{"formula": "AgVS2", "sg": "P63/mmc", "xc": "PBEsol+DMFT", "electronic heat capacity coefficient γ [mJ/(mol K²)]": 5.840}
{"formula": "ZrNbSn", "sg": "I4/mmm", "xc": "PBEsol+DMFT", "electronic heat capacity coefficient γ [mJ/(mol K²)]": 4.581}
{"formula": "TiHfZr2", "sg": "P4/mmm", "case": "on the lattice of ScHfZr2", "xc": "PBEsol+DMFT", "electronic heat capacity coefficient γ [mJ/(mol K²)]": 17.308}
{"formula": "TiCo₃", "case": "thin film exposing the (0001) face, about 8 Å thick, with Ta for the outermost Ti", "xc": "PBEsol+DMFT", "electronic heat capacity coefficient γ [mJ/(mol K²)]": 31.872}